DFT results

formula & symmetry & functional & result \\
\hline
rhombohedral SnRbCl₃ & R3c, No. 161 & r²SCAN+rVV10 & magnetic moment 0.00 Bohr magnetons per atom \\
rhombohedral Bi₂Se₃ & R3̄m, No. 166 & r²SCAN, of the electrons alone & Δn 0.950; refractive index 3.907 \\